DFT results

According to HISS, YSc₂InP (P4/mmm, no. 123) has a unit cell volume (5 atoms) of 124.4 Å³.
According to PBEsol, ZrTiO₄ (P2₁/c, no. 14) has a volume of the conventional unit cell (12 atoms) of 137.7 Å³.
According to HSE06, Pb₂Ge₇Si (Imm2, no. 44) has a unit cell volume of 514.8 Å³, a number of formula units Z of 2 and a volume per atom of 25.74 Å³.
At the r2SCAN+rVV10 level, NbSCl₃ (C2/c, no. 15) shows a unit-cell volume of 978.4 Å³ and a number of formula units Z of 8.
At the PBE level, quartz-type GeO₂ shows a unit cell volume (Z = 3) of 129.1 Å³.
According to PBEsol, NiAg (R3̄m, no. 166) has a cell volume (hexagonal axes, 6 atoms) of 81.40 Å³.
According to SevenNet-l3i5 (machine-learned potential), WCuAl (P3₁12, no. 151) has a unit cell volume of 129.3 Å³ and a number of formula units Z of 3.
At the PBEsol level, wurtzite MgSe (P63mc) shows a unit cell volume (Z = 2) of 104.6 Å³.
According to PET-OMAD-S (machine-learned potential), InAlPAs (Pmm2, no. 25) has a conventional cell volume of 96.13 Å³, a number of atoms in the cell of 4 and a volume per atom of 24.03 Å³.
According to LDA, WN₂ (Fd3̄m, no. 227) has a conventional cell volume of 595.9 Å³ and a number of formula units Z of 8.
According to revPBE, Pb3HfZrTiO9 (P3m1) has a volume of the conventional unit cell of 215.2 Å³ and a number of formula units Z of 1.
According to r2SCAN, Sc₇In₂B₁₀Sb (P3m1, no. 156) has a unit cell volume (20 atoms) of 266.8 Å³.
According to r2SCAN+U, Zn₂FeAl₃O₈ (R3̄m, no. 166) has a volume of the conventional unit cell (hexagonal axes) of 409.5 Å³ and a number of atoms in the cell of 42.
According to r2SCAN, monoclinic Ga₂S₃ has a unit cell volume of 439.4 Å³, a number of atoms in the cell of 20 and a volume per atom of 21.97 Å³.
According to PET-MAD-S 1.6 (machine-learned potential), AgGa₂SbSe₂ (I4̄m2, no. 119) has a volume of the unit cell (Z = 2) of 318.1 Å³ and a volume per atom of 26.51 Å³.
At the HSE06 level, RuPtAgAl (F4̄3m, no. 216) shows a volume of the conventional unit cell (16 atoms) of 235.8 Å³ and a volume per atom of 14.74 Å³.
According to HSE06, Pt₅Ga₃ (Pbam, no. 55) has a unit cell volume (16 atoms) of 237.3 Å³ and a volume per atom of 14.83 Å³.
According to r2SCAN, LaTaO₄ (C2/c, no. 15) has a conventional cell volume (Z = 4) of 331.7 Å³.
According to PBE, BaB₆ (Pm3̄m, no. 221) has a volume of the conventional unit cell of 78.32 Å³ and a number of formula units Z of 1.
At the LDA level, B2 ScCd (Pm3̄m, no. 221) shows a unit cell volume (Z = 1) of 40.75 Å³ and a volume per atom of 20.38 Å³.
At the GFN1-xTB (tight binding) level, Sn₃Ge₃Si₄ (Imm2, no. 44) shows a unit cell volume (20 atoms) of 507.4 Å³.
At the PBEsol level, Co₃Zn₂O₈ (P6₃mc, no. 186) shows a conventional cell volume (Z = 2) of 252.0 Å³ and a volume per atom of 9.693 Å³.
According to r2SCAN+U+rVV10, Li₂MnF₄ (C2/c, no. 15) has a unit-cell volume of 297.9 Å³, a number of atoms in the cell of 28 and a volume per atom of 10.64 Å³.
According to r2SCAN+U, Ca₂FeGaO₅ (Pnma, no. 62) has a cell volume of 443.5 Å³ and a number of atoms in the cell of 36.